Simulation summary

cubic In2IrLi (space group No. 225) by PET-OMat-S (machine-learned potential) -> volume of the conventional unit cell (16 atoms) 280.3 Å³
orthorhombic AlSc3N (space group No. 65) by r²SCAN -> unit cell volume 345.6 Å³, number of formula units Z 4
hexagonal Al3ZnMg2 (space group No. 194) by r²SCAN -> unit cell volume (12 atoms) 213.4 Å³
RuRhAl2 (space group Fm-3m) by MS1 -> volume of the conventional unit cell 210.8 Å³, number of formula units Z 4, volume per atom 13.17 Å³
cubic SiGe7 (space group No. 215) by GGA-PBEsol -> unit-cell volume 181.4 Å³, number of formula units Z 1
rhombohedral Al2In2Sc3N7 (space group No. 160) by HSE -> cell volume V (hexagonal axes) 451.7 Å³, number of atoms in the cell 42
tetragonal ordered SnSe0.75Te0.25 (space group No. 99) by DFT-LDA -> unit cell volume 216.5 Å³, number of atoms in the cell 8
tetragonal SnZnO2 (space group No. 107) by GGA-PBEsol -> unit cell volume (8 atoms) 127.5 Å³
tetragonal Ga2InZn3Rh8Ti2 (space group No. 139) by GGA-PBEsol -> unit-cell volume (32 atoms) 442.4 Å³
monoclinic Sn3Cd3Ni2Ag2 (space group No. 6) by r²SCAN -> unit cell volume (Z = 1) 198.0 Å³, volume per atom 19.80 Å³
tetragonal ordered Sc0.25Ga0.25Al0.5N (space group No. 111) by PET-MAD-S 1.6+D3(BJ) (machine-learned potential) -> volume of the conventional unit cell (8 atoms) 92.17 Å³, volume per atom 11.52 Å³
orthorhombic MnMoO4 (space group No. 65) by GGA-PBEsol -> volume of the unit cell 119.6 Å³, number of formula units Z 2
gamma-MoC (space group No. 187) by r²SCAN -> unit cell volume (2 atoms) 20.75 Å³
cubic SnThLi2 (space group No. 225) by GGA-PBE -> unit cell volume 331.7 Å³, number of formula units Z 4
HfCo3B2 (space group P6/mmm) by GGA-PBE -> volume of the unit cell (Z = 1) 61.29 Å³
Ca4RuIr3Ga2Si2 (space group Fmm2) by PET-MAD-S 1.6 (machine-learned potential) -> unit cell volume 995.6 Å³, number of formula units Z 4
orthorhombic ordered Cd0.5Hg0.5Se0.5Te0.5 (space group No. 25) by PET-OMAD-S (machine-learned potential) -> unit-cell volume (4 atoms) 125.6 Å³
V3In2Sn5 (space group Cmmm) by r²SCAN -> unit cell volume (160 atoms) 3595 Å³
orthorhombic Au3AgPd4Ni2 (space group No. 51) by r2SCAN+rVV10 -> volume of the unit cell (20 atoms) 296.4 Å³
monoclinic Al2GaIn2P3Sb2 (space group No. 8) by GGA-PBEsol -> unit cell volume 507.3 Å³, number of formula units Z 2
tetragonal WTa2Ge2 (space group No. 127) by optB88-vdW -> conventional cell volume 165.1 Å³, number of atoms in the cell 10
cubic SrK3 (space group No. 221) by r²SCAN -> unit cell volume (4 atoms) 282.0 Å³
D019 YMg3 (space group P63/mmc) by GGA-PBEsol -> unit cell volume (Z = 2) 195.5 Å³
BaAuIn2Ge (space group I4mm) by r²SCAN -> unit cell volume (10 atoms) 259.2 Å³